Calculated properties

We ran r2SCAN+rVV10 on Ta2NiAl3 [R-3m] and found that its cell volume (hexagonal axes, Z = 3) is 261.3 Å³ and its volume per atom is 14.52 Å³.

We ran GFN1-xTB (tight binding) on GaAl5SbAs5 [P3m1] and found that its volume of the unit cell is 271.5 Å³ and its number of formula units Z is 1.

We ran PET-MAD-S 1.6 (machine-learned potential) on YAlF6 [Fm-3m] and found that its unit cell volume (Z = 4) is 505.4 Å³.

When CdInBr3 [Pnma] is calculated with r2SCAN+rVV10, the unit cell volume is 589.0 Å³ and the number of formula units Z is 4.

We ran vdW-DF2 on Ba2ScAsS5O [I4mm] and found that its cell volume V is 503.0 Å³ and its number of atoms in the cell is 20.

We ran PBE on HfRe [Pm-3m] and found that its conventional cell volume (2 atoms) is 35.26 Å³ and its volume per atom is 17.63 Å³.

When ThV2H2 [P6/mmm] is calculated with r2SCAN+rVV10, the cell volume V is 62.94 Å³ and the number of formula units Z is 1.

We ran r2SCAN on Ba2TmO3Cl [P4/nmm] and found that its cell volume V (14 atoms) is 279.6 Å³.

We ran PBEsol on Pd2Te3 [R-3c] and found that its cell volume V (hexagonal axes) is 709.5 Å³ and its number of atoms in the cell is 30.

When YPb3 [Pm-3m] is calculated with PBEsol, the unit-cell volume (Z = 1) is 111.1 Å³.

We ran r2SCAN on Cd2AlNO2 [Cmc21] and found that its unit-cell volume (Z = 4) is 332.0 Å³.

We ran PBEsol on CoCu3Al4 [P4/mmm] and found that its volume of the unit cell is 99.57 Å³ and its number of formula units Z is 1.